Calculated properties

Within DFT (r2SCAN), B-type AlP3O9 (at 300 kelvin) is found to have a median phonon MFP for thermal transport of 16 nm, a median phonon group velocity (heat-carrying modes) of 3.2 km s⁻¹ and a median τ of heat-carrying phonons of 5.8 ps. Within DFT (PBEsol), Al3RhGa2 (Immm) is found to have an E_f of -0.30 eV atom⁻¹. Np2Pt2In (P4/mbm) was studied in DFT (r2SCAN), where its Np 6d partial density of states at the Fermi level per eV per Np atom equals 0.59, its Np 5f partial density of states at the Fermi level per eV per Np atom equals 0.50, its Pt 5d partial density of states at the Fermi level per eV per Pt atom equals 0.18, its In 5s partial density of states at the Fermi level per eV per In atom equals 0.045 and its In 5p partial density of states at the Fermi level per eV per In atom equals 0.48. Within DFT (r2SCAN), Ca3Mg4In4 (Immm) is found to have an E_f of -0.37 eV atom⁻¹. Within r2SCAN+U, CaNiPd3O8 (R-3m) is found to have a largest local moment of 1.72 Bohr magnetons, a saturation magnetisation μ_0M_s of 0.00 T and an energy advantage of parallel spin alignment over the best alternative arrangement of -2 meV per magnetic atom. Ca2MgWN4 (Pmn2_1) was studied in DFT (r2SCAN), where its calculated minimum vertical band gap in the presence of SOC equals 3.10 eV. Within DFT (r2SCAN), La6CS5 (C2/m) is found to have a La 5d partial density of states at the Fermi level per eV per La atom of 0.62, a La 4f partial density of states at the Fermi level per eV per La atom of 0.12, a C 2p partial density of states at the Fermi level per eV per C atom of 0.087 and a S 3p partial density of states at the Fermi level per eV per S atom of 0.052. Within DFT (r2SCAN), rock-salt YN (Fm-3m) is found to have an αV/3 at 100 K of 4.1 ppm/°C, an αV/3 at 200 K of 7.2 ppm/°C, an αV/3 at 300 K of 8.5 ppm/°C, an αV/3 at 400 K of 9.0 ppm/°C, an αV/3 at 500 K of 9.3 ppm/°C and an αV/3 at 700 K of 9.6 ppm/°C. monolayer ZrSe2 on MoSi2(110) was studied in r2SCAN+rVV10, where its Wad (unrelaxed) equals 0.904 J/m2, its vertical distance between the monolayer and the surface equals 2.71 Å, its contact work function equals 4.10 eV and its vacuum level shift on adding the 2D layer equals 0.970 eV. Within r2SCAN with HSE06 band edges, antisite S on the Al sublattice in olivine-type MgAl2S4 (direct coordinates 0.41 0.25 0.91, Wyckoff symbol 4c) is found to have a transition level ε(3+/2+) measured from the VBM of 0.17 eV, a transition level ε(3+/2+) measured down from the CBM of 3.89 eV, a transition level ε(2+/+) measured from the VBM of 0.28 eV, a transition level ε(2+/+) measured down from the CBM of 3.79 eV, a transition level ε(0/-) measured from the VBM of 2.07 eV and a transition level ε(0/-) measured down from the CBM of 1.99 eV. Within r2SCAN+U, CrZrSbO6 (P42nm) is found to have a largest e33 over all crystal orientations of 0.43 C/m², a maximum longitudinal piezoelectric strain coefficient of 1.9 pC/N, a maximum shear piezoelectric coefficient of 4.2 pC/N, a hydrostatic piezoelectric strain constant of 1.1 pC/N, a lowest eigenvalue of the piezoelectric strain tensor d_3jk (field along polar axis 3) of -1.2 pC/N and a largest thin-film transverse piezoelectric coefficient e31,f of 0.57 C/m². Within DFT (r2SCAN), Mn2Ta9S6 (P-62m) is found to have a Mn 3d partial density of states at the Fermi level per eV per Mn atom of 0.89, a Ta 5d partial density of states at the Fermi level per eV per Ta atom of 0.69 and a S 3p partial density of states at the Fermi level per eV per S atom of 0.079. Within r2SCAN with HSE06 band edges, a Li interstitial in CsNO2 (P3_121) is found to have a ZPL for capture of a valence-band hole (initial charge state 0) of 2.85 eV, a structural relaxation energy after a defect of charge 0 captures a hole of 0.84 eV, a mean phonon energy ħω for hole capture at q = 0 of 116 meV, a classical NMP hole-capture barrier (initial charge state 0) of 1.21 eV and a peak photon energy emitted if hole capture by the 0 charge state is radiative of 2.01 eV. Cs2Ag3Br5 (C2/m) was studied in r2SCAN+rVV10, where its E_f equals -1.08 eV atom⁻¹. Within r2SCAN+rVV10, a-SiYBOxNy (Si:Y:B = 68:20:12, O:N = 40:60) (remark: a learned potential made the glass) is found to have a constant-volume specific heat (harmonic approximation, 100 K) of 0.194 J g⁻¹ K⁻¹, a constant-volume specific heat (harmonic approximation, 150 K) of 0.320 J g⁻¹ K⁻¹, a constant-volume specific heat (harmonic approximation, 200 K) of 0.432 J g⁻¹ K⁻¹, a constant-volume specific heat (harmonic approximation, 250 K) of 0.527 J g⁻¹ K⁻¹, a constant-volume specific heat (harmonic approximation, 300 K) of 0.607 J g⁻¹ K⁻¹ and a constant-volume specific heat (harmonic approximation, 400 K) of 0.726 J g⁻¹ K⁻¹. Within DFT (r2SCAN), Ba2SrO3 (P-3m1) (at 300 kelvin) is found to have a median phonon MFP for thermal transport of 8.6 nm, a median phonon group velocity (heat-carrying modes) of 2.3 km s⁻¹ and a median τ of heat-carrying phonons of 3.8 ps.